DFT results

Within PET-OMat-S (machine-learned potential), Al$_2$Sn$_2$Se$_3$S (Fmm2, #42) (ε_[010] = -1.5%, uniaxial) is found to have an energy relative to the unstrained structure of 0.622 meV/atom and a uniaxial tensile stress (negative in compression) of -0.489 GPa.

Within r²SCAN with HSE06 band edges, the H self-interstitial in Li$_2$(OH)I (Pnma, #62) (in the growth environment that most promotes this defect) is found to have an E$_f$(q = +1, E$_F$ = E$_{VBM}$) of -0.97 eV, an E$_f$(q = 0, E$_F$ = E$_{VBM}$) of 2.88 eV and an E$_f$(q = -1, E$_F$ = E$_{VBM}$) of 5.63 eV.